Computed values

Task: estimate the r2SCAN with spin-orbit coupling result for CdMgTe4 (R-3, rhombohedral) (temperature: 900, doping: 19).
Answer: transport effective mass at an electron density of 10¹⁹ cm⁻³ and 900 K 1.92 mₑ, doping-optimized n-type power factor at 900 K for a 10 fs scattering time 18.7 μW/(cm K²), best-axis power factor S²σ at optimal electron doping at 900 K for a relaxation time of 10 fs 19.1 μW/(cm K²), conductivity effective mass m*c for 10¹⁹ cm⁻³ p-type doping at 900 K 0.62 mₑ, power factor S²σ at optimal hole doping at 900 K for a relaxation time of 10 fs 44.5 μW/(cm K²) and maximum p-type power factor along the best axis at 900 K (τ = 10 fs) 44.7 μW/(cm K²)